DFT results

Compound, Space group, Method, Result
Ru2CuAl, "Pmm2, #25", DFT-PBEsol, cell volume 52.47 Å³; number of formula units Z 1; volume per atom 13.12 Å³
SnO2, "P3_221, #154", PET-MAD-S 1.6 (machine-learned potential), cell volume (Z = 3) 150.9 Å³
Cu2HgCl3I, "P1, #1", DFT-HSE06, volume of the conventional unit cell 193.5 Å³; number of formula units Z 1
Mg3ZnTe4, "I-42m, #121", DFT-r2SCAN, unit cell volume 520.3 Å³; number of formula units Z 2